crystal, space group, case, method, result
AgAuZn2, P21, -, G0W0@r2SCAN, lifetime of electrons at 2 eV by G0W0 18.9 fs; inelastic mean free path of electrons at 2 eV by G0W0 14.3 nm; inelastic mean free path of electrons at 5 eV by G0W0 4.4 nm; lifetime of holes at 2 eV by G0W0 11.4 fs; inelastic mean free path of holes at 2 eV by G0W0 11.1 nm
Mg2Cu3Si, P63/mmc, start: r²SCAN, G0W0@r2SCAN, lifetime of electrons at 2 eV by G0W0 14.8 fs; inelastic mean free path of electrons at 2 eV by G0W0 9.4 nm; lifetime of holes at 2 eV by G0W0 12.8 fs; inelastic mean free path of holes at 2 eV by G0W0 5.1 nm; inelastic mean free path of electrons at 5 eV by G0W0 2.4 nm
Ir2AuBe3, P4/mmm, -, G0W0@r2SCAN, lifetime of electrons at 2 eV by G0W0 16.9 fs; inelastic mean free path of electrons at 2 eV by G0W0 9.7 nm; inelastic mean free path of electrons at 5 eV by G0W0 3.1 nm; lifetime of holes at 2 eV by G0W0 9.7 fs; inelastic mean free path of holes at 2 eV by G0W0 4.1 nm
ScPo, R-3m, -, G0W0@r2SCAN, lifetime of electrons at 2 eV by G0W0 1.2 fs; inelastic mean free path of electrons at 2 eV by G0W0 0.3 nm; inelastic mean free path of electrons at 5 eV by G0W0 0.5 nm; lifetime of holes at 2 eV by G0W0 10.5 fs; inelastic mean free path of holes at 2 eV by G0W0 5.3 nm
SrPd2Al, Pmmn, -, G0W0@r2SCAN, lifetime of electrons at 2 eV by G0W0 6.2 fs; inelastic mean free path of electrons at 2 eV by G0W0 3.6 nm; inelastic mean free path of electrons at 5 eV by G0W0 0.7 nm; lifetime of holes at 2 eV by G0W0 12.0 fs; inelastic mean free path of holes at 2 eV by G0W0 1.9 nm
Y2TiAl3, R-3m, -, G0W0@r2SCAN, lifetime of electrons at 2 eV by G0W0 3.7 fs; inelastic mean free path of electrons at 2 eV by G0W0 0.9 nm; inelastic mean free path of electrons at 5 eV by G0W0 0.4 nm; lifetime of holes at 2 eV by G0W0 3.0 fs; inelastic mean free path of holes at 2 eV by G0W0 1.3 nm
hexagonal TaB2, -, -, G0W0@r2SCAN, lifetime of electrons at 2 eV by G0W0 9.4 fs; inelastic mean free path of electrons at 2 eV by G0W0 9.1 nm; inelastic mean free path of electrons at 5 eV by G0W0 2.1 nm; lifetime of holes at 2 eV by G0W0 13.0 fs; inelastic mean free path of holes at 2 eV by G0W0 11.8 nm